Calculated properties

Calculations on BaGa2HfO6 (P4/mmm, no. 123) with DFT-r2SCAN yield a cell volume V (10 atoms) of 112.7 Å³.

With BLYP, we obtain for Rb2Na2MgZn3As4 (Fmm2, no. 42) a unit cell volume of 1333 Å³ and a number of formula units Z of 4.

Calculations on ZrIrGa5 (P4/mmm, no. 123) with PET-OMat-S (machine-learned potential) yield a conventional cell volume (Z = 1) of 122.7 Å³.

With DFT-r2SCAN, we obtain for KLiFe2O4 (Pc, no. 7) a cell volume of 231.0 Å³ and a number of formula units Z of 2.

Calculations on Co2C (Pnnm, no. 58) with MS-B86bl yield a conventional cell volume of 53.32 Å³ and a number of atoms in the cell of 6.

Calculations on Ba3Cu2As4 (C2/m, no. 12) with DFT-PBE yield a unit-cell volume (Z = 2) of 506.9 Å³ and a volume per atom of 28.16 Å³.

With DFT-r2SCAN, we obtain for KVTeO5 (P21/c, no. 14) a cell volume V (Z = 4) of 582.7 Å³ and a volume per atom of 18.21 Å³.

Calculations on NaTe (Pbam, no. 55) with DFT-r2SCAN yield a cell volume (8 atoms) of 229.6 Å³.

With DFT-r2SCAN, we obtain for BeCo2O4 (Fd-3m, no. 227) a cell volume V of 450.8 Å³ and a number of atoms in the cell of 56.

Calculations on Mn3Cr5Fe3Si5 (R3m, no. 160) with DFT-PBEsol (remark: doubtful) yield a unit-cell volume (hexagonal axes, Z = 3) of 529.9 Å³.

Calculations on BaSrTl2I6 (R3) with DFT-PBEsol yield a volume of the unit cell (hexagonal axes) of 1425 Å³ and a number of formula units Z of 3.

With PET-OMat-S (machine-learned potential), we obtain for MnIr (Pmma, no. 51) a volume of the unit cell (4 atoms) of 50.91 Å³.

Calculations on VB4 (C2/m, no. 12) with DFT-HSE06 yield a cell volume V (10 atoms) of 77.10 Å³ and a volume per atom of 7.710 Å³.

Calculations on Ge2Se5 (I41/acd) with r2SCAN+rVV10 yield a volume of the unit cell of 3375 Å³ and a number of atoms in the cell of 112.

With DFT-PBE, we obtain for CsCrF3 (I4/mcm, no. 140) a unit cell volume of 366.8 Å³ and a number of atoms in the cell of 20.

With DFT-PBE, we obtain for TbPd2Ge (Pnma, no. 62) a volume of the conventional unit cell (Z = 4) of 298.4 Å³.

Calculations on SrLa5P6 (C2/m) with r2SCAN+rVV10 yield a unit cell volume of 670.1 Å³ and a number of formula units Z of 2.

Calculations on TlTaOBr2Cl2 (C2) with r2SCAN+rVV10 yield a unit cell volume (Z = 2) of 353.5 Å³.

With PET-OMat-S (machine-learned potential), we obtain for Ru6AlSi (P4/mmm, no. 123) a cell volume V (8 atoms) of 110.4 Å³.

With DFT-PBEsol, we obtain for rock salt PuBi (remark: not the ground state) a unit cell volume (Z = 4) of 250.4 Å³.

With DFT-r2SCAN, we obtain for Na3In(PO4)2 (P21/c, no. 14) a cell volume V (Z = 4) of 663.0 Å³.

With r2SCAN+rVV10, we obtain for ordered Hf0.5Ti0.5S2 (P2/m, no. 10) a cell volume V of 124.5 Å³ and a number of atoms in the cell of 6.

With DFT-r2SCAN, we obtain for YPtCuGe2 (I-4m2, no. 119) a volume of the unit cell of 175.4 Å³ and a number of formula units Z of 2.

Calculations on LiCoSbO4 (Imma, no. 74) with r2SCAN+U yield a unit cell volume of 311.1 Å³ and a number of formula units Z of 4.

Calculations on ScZrAl2 (Pmma, no. 51) with DFT-r2SCAN yield a unit cell volume of 154.7 Å³ and a number of formula units Z of 2.

With PBE+U, we obtain for EuOs4Pb12 (Im-3, no. 204) a conventional cell volume of 985.3 Å³ and a number of atoms in the cell of 34.

With DFT-PBEsol, we obtain for Rb2MnI6 (Fm-3m, no. 225) a volume of the conventional unit cell (36 atoms) of 1349 Å³ and a volume per atom of 37.48 Å³.

Calculations on Ni5Ag3 (Cmmm, no. 65) with DFT-PBEsol yield a volume of the conventional unit cell of 203.3 Å³ and a number of formula units Z of 2.

With DFT-r2SCAN, we obtain for Bi6IrO12 (R-3) a unit cell volume (hexagonal axes) of 864.7 Å³, a number of formula units Z of 3 and a volume per atom of 15.17 Å³.

Calculations on Ag7Cu (P4/mmm, no. 123) with GFN1-xTB (tight binding) yield a unit cell volume (8 atoms) of 146.1 Å³.

With DFT (LDA), we obtain for C3H5N3O8 (Cmc21, no. 36) a volume of the unit cell (Z = 4) of 696.6 Å³.

With DFT-r2SCAN, we obtain for Mg2Zr (P63/mmc, no. 194) a conventional cell volume (Z = 4) of 265.4 Å³.